{"compound": "CrVO4-type indium orthovanadate", "system": "+1.6% uniaxial strain along [100], other dimensions held", "method": "HSE06+BSE", "Eb^exc of the direct-exciton ground state [eV]": 1.057, "lowest dipole-allowed exciton energy [eV]": 3.759, "n(589 nm) with excitonic effects": 2.101}
{"compound": "Sr3Ca4Mg", "space_group": "P4/mmm, No. 123", "method": "r²SCAN", "mean atoms-in-molecules (AIM) charge on Sr [e]": 0.81, "mean atoms-in-molecules (AIM) charge on Ca [e]": -0.13, "mean atoms-in-molecules (AIM) charge on Mg [e]": -1.92}
{"compound": "SrCuTe2Se4", "space_group": "I-42m, No. 121", "method": "r²SCAN+rVV10", "mean Bader basin volume V_Bader of Sr [Å³]": 20.4, "mean Bader basin volume V_Bader of Cu [Å³]": 14.5, "mean Bader basin volume V_Bader of Te [Å³]": 28.6, "mean Bader basin volume V_Bader of Se [Å³]": 29.1}
{"compound": "Sn(100) on PbF2(111) (fluorite structure)", "method": "r²SCAN+rVV10 with HSE06 band edges", "Schottky barrier height for electrons [eV]": 1.85}
{"compound": "CrNi2Pd", "space_group": "P4/mmm, No. 123", "method": "r²SCAN", "intraband plasma frequency [eV]": 4.88, "rms Fermi velocity ⟨v_F²⟩^(1/2) [×10⁵ m/s]": 3.56, "λ × ρ0 [×10⁻¹⁶ Ω m²]": 7.95, "current spin polarization [%]": -13}
{"compound": "BaFe2OS2", "space_group": "Pmmn, No. 59", "method": "r²SCAN", "magnetic moment per atom [Bohr magnetons per atom]": 0.0}
{"compound": "AgAuAl2O4", "space_group": "P-6m2, No. 187", "method": "r²SCAN", "energy above the convex hull [meV/atom]": 11, "atomization energy per atom [eV atom⁻¹]": 5.24, "density [g/cm³]": 7.93, "formation energy per atom including spin-orbit coupling [eV atom⁻¹]": -2.131}
{"compound": "Ba5P5I3", "space_group": "C2/m, No. 12", "method": "r²SCAN+rVV10", "N(EF) [per eV per atom]": 0.14}